DFT results

At the r2SCAN level, rhombohedral Al3 Ir4 Zn1 in R-3m, no. 166 shows a shear modulus G of 135 GPa, a Young's modulus E of 342 GPa, a lateral contraction ratio ν of 0.27, a ρ_calc of 14.2 g/cm3, a bulk modulus of 248 GPa and an A^U of 0.02.

According to PBEsol, trigonal Ag2 Al1 Y3 in P-3m1, no. 164 has a DOS within ~0.4 eV of EF of 0.826 states/eV per atom.

At the r2SCAN+rVV10 level, a neutral missing Se atom in hexagonal ordered InTe0.5Se0.5 in P-6m2, no. 187 (at the Se-rich extreme) shows a formation enthalpy of 2.97 eV.

At the r2SCAN level, an Y atom occupying a Zr lattice site (4-fold site) in orthorhombic ordered Zr0.75Ti0.25O2 in Fmm2, no. 42 (site fraction 1/6) shows a substitution energy E_sub of 2.39 eV.

According to r2SCAN with spin–orbit coupling, Li2ZnSn in Fm-3m (remark: The undoped crystal's own electrons and holes change the coefficient by 10 μV/K or more up to 10²¹ per cm³ at 300 K, up to 10²¹ at 600 K and up to 10²¹ at 900 K, and the second set's often at heavier doping and lower temperature too. Those values hang on the overlap, and on giving electrons and holes the same relaxation time. r2SCAN can close a real gap. HSE06 gives these bands no gap) has an intrinsic σ/τ at room temperature of 960 ×10¹⁸ per Ω m s, an intrinsic σ/τ at 600 K of 970 ×10¹⁸ per Ω m s and an intrinsic σ/τ at 900 K of 970 ×10¹⁸ per Ω m s.

At the r2SCAN with spin–orbit coupling level, Fe3Co2Rh2 in R-3m shows a spin magnetisation of 2.02 T.

According to the study of adsorption in HSE06 (starting from r2SCAN+rVV10's structures), the (100) surface of Ag2ZnSnS4 in I-4 (slab: large) has an O adsorption energy (HSE06) of 1.95 eV, a S adsorption energy (HSE06) of 0.16 eV and a difference in adsorption energies (O minus S) at the HSE06 level of 1.79 eV.

At the r2SCAN level, monoclinic Ba2 Mn2 S5 in C2/m, no. 12 shows a distance to the convex hull of 85 meV atom⁻¹, a cohesive energy per atom of 4.36 eV atom⁻¹ and a ρ_calc of 4.12 g/cm3.